Calculated properties

r²SCAN predicts that vanadium iron silicide (V5Fe5Si6) (space group Amm2) has an E above hull of 25 meV/atom, an E_coh of 5.08 eV atom⁻¹, a density of states at the Fermi level of 0.54 per eV per atom, a bare electronic specific heat coefficient γ of 20.5 mJ/(mol K²) and a crystal density of 6.03 g/cm³.
r2SCAN+rVV10 predicts that ordered Mg0.5Zn0.5Se (space group P3m1) has a phonon entropy at 50 K of 9.0 J/(mol K), a phonon entropy at 100 K of 25.0 J/(mol K), a phonon entropy at 200 K of 50.8 J/(mol K), a phonon entropy at 298 K of 68.8 J/(mol K), a phonon entropy at 600 K of 102.4 J/(mol K) and a phonon entropy at 1000 K of 127.6 J/(mol K).